1. Br1 N3 Sn1 Ti2 (P4/mmm): DFT (PBEsol) unit cell volume 90.57 Å³, number of formula units Z 1, volume per atom 12.94 Å³
2. CoIr2 (Immm): r2SCAN meta-GGA volume of the conventional unit cell (Z = 2) 78.96 Å³, volume per atom 13.16 Å³
3. Nb1 Pt1 (P4/mmm): DFT (PBEsol) cell volume V (2 atoms) 31.57 Å³
4. MoGaAs (P4/nmm): DFT (PBEsol) cell volume V (6 atoms) 92.53 Å³
5. Ge1 Ni3 Pt1 Si3 (Pm): DFT (PBE) cell volume V (Z = 1) 107.4 Å³
6. Cs2 O1 (Fd-3m): r²SCAN+rVV10 unit cell volume (48 atoms) 1544 Å³
7. Co2 Ge2 Y1 (I4/mmm): SevenNet-0 (machine-learned potential) volume of the conventional unit cell (10 atoms) 159.5 Å³
8. Cu3 La3 Ni2 (Cmcm): r2SCAN meta-GGA conventional cell volume (32 atoms) 677.1 Å³, volume per atom 21.16 Å³
9. Bi1 F6 Mn1 (P4₂/m): r²SCAN+U+rVV10 unit cell volume 196.6 Å³, number of formula units Z 2
10. C₁₀H₁₂Br₂CuN₄O₂ (P-1): BEEF-vdW (remark: doubtful: it relaxed to a cell whose proportions differ from the given one's by over 8%) cell volume 376.0 Å³, number of atoms in the cell 31
11. Cd2 Pt3 (P-3m1): r²SCAN+SOC unit cell volume (5 atoms) 83.09 Å³
12. tetragonal BaWO₄: r2SCAN meta-GGA volume of the conventional unit cell (Z = 4) 404.7 Å³, volume per atom 16.86 Å³
13. I1 In1 Sn2 Te2 (Cmcm): r²SCAN+rVV10 cell volume 792.7 Å³, number of formula units Z 4, volume per atom 33.03 Å³
14. Ag1 Li3 (Fm-3m): r2SCAN meta-GGA volume of the unit cell 269.3 Å³, number of atoms in the cell 16
15. Sr5Fe2V3O14 (P-3m1): PBE+U unit cell volume (Z = 1) 338.9 Å³
16. As2 Rb2 Si1 (Ibam): r²SCAN+rVV10 unit cell volume (20 atoms) 633.2 Å³
17. Pt2 Y3 Zn1 (P4/mmm): MACE-MPA-0 (machine-learned potential) volume of the conventional unit cell (6 atoms) 131.0 Å³, volume per atom 21.83 Å³
18. Al1 B2 Ce1 O6 (R-3): r²SCAN+U unit cell volume (hexagonal axes, 30 atoms) 312.3 Å³, volume per atom 10.41 Å³
19. Al1 In3 Na4 S8 (R-3m): r2SCAN meta-GGA volume of the unit cell (hexagonal axes) 972.5 Å³, number of formula units Z 3, volume per atom 20.26 Å³
20. Lu1 O2 (C2/m): r²SCAN+SOC unit cell volume 145.0 Å³, number of formula units Z 4, volume per atom 12.08 Å³
21. Ag4 Ga1 (P2₁/m): r2SCAN meta-GGA cell volume V (10 atoms) 169.7 Å³
22. B5 In3 N8 (C2): PET-OMat-S (machine-learned potential) cell volume V 360.1 Å³, number of formula units Z 2
23. Co1 In2 Sc3 (P4/mmm): DFT (PBEsol) cell volume (Z = 1) 115.8 Å³
24. CuBS2 (P-4m2): r²SCANh cell volume (Z = 1) 56.40 Å³
25. C1 N5 Ti3 V3 (P3m1): r2SCAN meta-GGA cell volume 110.0 Å³, number of atoms in the cell 12
26. PtPd (P63/mmc): DFT (PBEsol) unit cell volume 59.10 Å³, number of formula units Z 2
27. V3Rh (Immm): r2SCAN meta-GGA unit cell volume (Z = 2) 106.0 Å³, volume per atom 13.25 Å³
28. S2 Si1 (P4₂/mnm): DFT (PBEsol) unit cell volume 102.9 Å³, number of formula units Z 2
29. La2 Ni8 P1 (Amm2): r2SCAN meta-GGA unit-cell volume (22 atoms) 317.9 Å³, volume per atom 14.45 Å³
30. SnWO5 (Cmcm): r²SCAN+rVV10 unit cell volume (Z = 4) 383.6 Å³, volume per atom 13.70 Å³
31. Gd1 H1 S1 (P6₃/mmc): r2SCAN meta-GGA unit-cell volume (Z = 2) 94.02 Å³, volume per atom 15.67 Å³
32. Bi2 S4 Sr3 Te2 (R-3m): r²SCAN+rVV10 cell volume (hexagonal axes) 972.5 Å³, number of atoms in the cell 33